With PBEsol, we obtain for SnGe2Si11C2 (Cm) a cell volume V of 582.7 Å³ and a number of atoms in the cell of 32.
Calculations on RbAuI$_{3}$ (C2/m, No. 12) with RPBE (remark: it relaxed far from the starting structure) yield a conventional cell volume (20 atoms) of 1121 Å³ and a volume per atom of 56.06 Å³.
With r2SCAN+U, we obtain for orthorhombic CrVO$_{4}$ (Cmcm, No. 63) a volume of the conventional unit cell (24 atoms) of 276.2 Å³ and a volume per atom of 11.51 Å³.
Calculations on Hg2SSe (I-42d) with PET-OMat-S (machine-learned potential) yield a cell volume V of 461.5 Å³, a number of formula units Z of 4 and a volume per atom of 28.85 Å³.
Calculations on SnGe2SiS8 (P-4) with PET-OMat-S (machine-learned potential) yield a volume of the unit cell of 314.1 Å³ and a number of formula units Z of 1.
Calculations on alpha-AgGaO2 (R-3m) with PBEsol yield a unit-cell volume (hexagonal axes, Z = 3) of 143.2 Å³ and a volume per atom of 11.93 Å³.
With PBEsol, we obtain for SrBr2 (P63/mmc) a volume of the unit cell (6 atoms) of 172.0 Å³.
With MACE-MPA-0 (machine-learned potential), we obtain for V2Cu3 (I4/mmm) a volume of the conventional unit cell of 125.5 Å³ and a number of formula units Z of 2.
Calculations on Pb$_{2}$Lu$_{2}$O$_{5}$ (P4/mmm, No. 123) with SOGGA yield a unit cell volume (Z = 1) of 143.5 Å³.
Calculations on Cs$_{2}$LiRhF$_{6}$ (Fm$\bar{3}$m, No. 225) with rSCAN yield a unit cell volume of 628.3 Å³ and a number of formula units Z of 4.
Calculations on BaMgSiO$_{4}$ (I$\bar{4}$, No. 82) with r2SCAN yield a unit cell volume (Z = 2) of 218.0 Å³ and a volume per atom of 15.57 Å³.
With HSE06, we obtain for Ag$_{2}$GaBS$_{4}$ (I$\bar{4}$, No. 82) a unit cell volume of 302.1 Å³, a number of formula units Z of 2 and a volume per atom of 18.88 Å³.